Calculated properties

According to PBEsol+DMFT, FeCrB2 (Amm2) has a largest screened d-shell local moment in the paramagnetic phase of 1.083 μ_B, a largest instantaneous d-shell magnetic moment of 1.955 μ_B and a quasiparticle mass enhancement of 2.686.
At the PBEsol+DMFT level, A15 Nb3Pt (Pm-3n) shows a largest screened d-shell local moment in the paramagnetic phase of 0.168 μ_B, a largest instantaneous d-shell magnetic moment of 1.738 μ_B and a quasiparticle mass enhancement of 1.130.
At the PBEsol+DMFT level, Pd2Au5Ni (C222) shows a largest screened d-shell local moment in the paramagnetic phase of 0.797 μ_B and a largest instantaneous d-shell magnetic moment of 1.039 μ_B.
At the PBEsol+DMFT level, MoWAs2Br2 (P3m1) shows a largest screened d-shell local moment in the paramagnetic phase of 0.060 μ_B and a largest instantaneous d-shell magnetic moment of 1.717 μ_B.
According to PBEsol+DMFT, Pd6CoMn (P4/mmm) has a largest screened d-shell local moment in the paramagnetic phase of 4.168 μ_B and a largest instantaneous d-shell magnetic moment of 4.244 μ_B.
According to PBEsol+DMFT, AuNiMn4N2 (11-20) (P-6m2) (5.6-Å-thick slab) has a largest screened d-shell local moment in the paramagnetic phase of 3.643 μ_B and a largest instantaneous d-shell magnetic moment of 3.808 μ_B.
At the PBEsol+DMFT level, C14H12CoN2O10 (P-1) shows a largest screened d-shell local moment in the paramagnetic phase of 2.843 μ_B and a largest instantaneous d-shell magnetic moment of 2.874 μ_B.
At the PBEsol+DMFT level, Pt2RhMo3 (P3m1) shows a largest screened d-shell local moment in the paramagnetic phase of 0.130 μ_B, a largest instantaneous d-shell magnetic moment of 1.778 μ_B and a quasiparticle mass enhancement of 1.108.
At the PBEsol+DMFT level, SrCaCu4O6 (Pmm2) shows a largest screened d-shell local moment in the paramagnetic phase of 0.815 μ_B and a largest instantaneous d-shell magnetic moment of 0.930 μ_B.
At the PBEsol+DMFT level, Fe2Rh8PtAuGa4 (I4/mmm) shows a largest screened d-shell local moment in the paramagnetic phase of 2.769 μ_B and a largest instantaneous d-shell magnetic moment of 2.948 μ_B.
At the PBEsol+DMFT level, Ni2CuAgIn2 (Amm2) shows a largest screened d-shell local moment in the paramagnetic phase of 0.063 μ_B, a largest instantaneous d-shell magnetic moment of 0.969 μ_B and a quasiparticle mass enhancement of 1.258.
According to PBEsol+DMFT, Ti2W4CN5 (P3m1) has a largest screened d-shell local moment in the paramagnetic phase of 0.155 μ_B, a largest instantaneous d-shell magnetic moment of 1.474 μ_B and a quasiparticle mass enhancement of 1.092.
At the PBEsol+DMFT level, In2CoAu3Sn3 (P3m1) (on the lattice of In2AgAu3Sn3) shows a largest screened d-shell local moment in the paramagnetic phase of 1.835 μ_B and a largest instantaneous d-shell magnetic moment of 1.935 μ_B.
According to PBEsol+DMFT, MoS2 (molybdenum disulfide) (P-6m2) (-1.5% (0001) biaxial strain) has a largest screened d-shell local moment in the paramagnetic phase of 0.000 μ_B and a largest instantaneous d-shell magnetic moment of 1.716 μ_B.
According to PBEsol+DMFT, MoSi2-type ZnTi2 has a largest screened d-shell local moment in the paramagnetic phase of 0.149 μ_B, a largest instantaneous d-shell magnetic moment of 1.697 μ_B and a quasiparticle mass enhancement of 1.188.
At the PBEsol+DMFT level, InRuMg2 (Imm2) shows a largest screened d-shell local moment in the paramagnetic phase of 0.120 μ_B, a largest instantaneous d-shell magnetic moment of 1.375 μ_B and a quasiparticle mass enhancement of 1.199.